Computed values

## CsYbP in P4/nmm, no. 129
r2SCAN+rVV10 results
unit cell volume: 199.3 Å³
number of formula units Z: 2

## SiSn in P63/mmc, no. 194
GGA-PBEsol results
unit cell volume: 214.5 Å³
number of formula units Z: 4

## Ca3LaCd4Si4 in C2/m, no. 12
GGA-PBEsol results
unit cell volume (Z = 2): 543.9 Å³

## HfPdAg in I4mm, no. 107
optPBE-vdW results
unit cell volume (Z = 2): 108.1 Å³

## WCrMn in Imma, no. 74
GGA-PBEsol results
unit cell volume: 148.9 Å³
number of formula units Z: 4

## Ba3SiO in Pm-3m, no. 221
SevenNet-l3i5 (machine-learned potential) results
unit cell volume (5 atoms): 160.0 Å³
volume per atom: 32.00 Å³

## YMg3Cu3 in P63/m
r2SCAN meta-GGA results
unit cell volume: 258.6 Å³
number of atoms in the cell: 14

## Zr3VC2N2 in C2/m
GGA-PBE results
unit cell volume: 185.4 Å³
number of formula units Z: 2

## Y2Sc3InN6 in Cm, no. 8
GGA-PBE results
unit cell volume (24 atoms): 309.4 Å³

## CBr2Se4 in Pna21, no. 33
PET-OMat-S+D3(BJ) (machine-learned potential) results
unit cell volume: 741.4 Å³
number of formula units Z: 4
volume per atom: 26.48 Å³

## CuAu3Ag2In4Sn2 in Amm2, no. 38
PET-MAD-S 1.6 (machine-learned potential) results
unit cell volume: 534.5 Å³
number of atoms in the cell: 24
volume per atom: 22.27 Å³

## CeFe2AsN in Cmcm, no. 63
r2SCAN meta-GGA results
unit cell volume (Z = 4): 290.4 Å³

## MgAgGaTe3 in Cm, no. 8
vdW-DF results
unit cell volume (12 atoms): 414.4 Å³
volume per atom: 34.54 Å³